Computed values

Crystal, Space group, Functional, Remark, Result
TaIr4Al3, "P4/mmm, No. 123", r2SCAN, -, ρ 14.87 g/cm³; energy relative to competing phases 148 meV per atom; cohesive energy 6.72 eV per atom; density of states at the Fermi level 0.64 per eV per atom
TaNi2, "I4/mmm, No. 139", r2SCAN, -, ρ 12.80 g/cm³; energy relative to competing phases 4 meV per atom; cohesive energy 6.07 eV per atom; density of states at the Fermi level 0.39 per eV per atom
NaCaLuF6, "Imm2, No. 44", r2SCAN, -, ρ 5.02 g/cm³; energy relative to competing phases 23 meV per atom; cohesive energy 5.45 eV per atom
K2Ag3In, "Pmma, No. 51", r2SCAN, -, ρ 5.05 g/cm³; energy relative to competing phases 2 meV per atom; cohesive energy 2.20 eV per atom; density of states at the Fermi level 0.17 per eV per atom
Sc2Ti4O9, P-3c1, r2SCAN, -, ρ 4.34 g/cm³; energy relative to competing phases 54 meV per atom; cohesive energy 6.83 eV per atom; density of states at the Fermi level 0.26 per eV per atom
amorphous Co82P18, -, r2SCAN, a learned potential made the glass, mass density 8.227 g/cm³; average coordination number Z 12.22; mean bond distance 2.485 Å; formation energy E_f -0.079 eV per atom
Li3Pt6Al, Cmmm, r2SCAN, -, ρ 14.51 g/cm³; energy relative to competing phases 94 meV per atom; cohesive energy 4.88 eV per atom; density of states at the Fermi level 0.44 per eV per atom
ZrWB4, "P6/mmm, No. 191", r2SCAN, -, ρ 9.36 g/cm³; energy relative to competing phases 151 meV per atom; cohesive energy 6.97 eV per atom; density of states at the Fermi level 0.35 per eV per atom